Simulation summary

formula & symmetry & theory & colour parameter L* & a* & CIELAB yellow-blue coordinate b* & CIELAB chroma \\
\hline
tetragonal Sc$_2$ZrRh$_5$Ge$_2$ & P4/mbm, no. 127 & r²SCAN & 74 & 2 & -1 & 2 \\